{"formula": "orthorhombic BaSr3Co2Pd2N2", "sg": "Fmmm, no. 69", "case": "+0.5% biaxial strain in the (010) plane", "xc": "DFT (r2SCAN)", "longest Ba–neighbour distance in the first coordination sphere [Å]": 2.840, "out-of-plane strain ε⊥ for the (010) orientation [%]": -0.274}
{"formula": "orthorhombic BaCu4As2", "sg": "Cmmm, no. 65", "case": "-1.2% biaxial strain in the (100) plane", "xc": "DFT (r2SCAN)", "longest Ba–neighbour distance in the first coordination sphere [Å]": 3.680, "out-of-plane strain ε⊥ for the (100) orientation [%]": 0.692}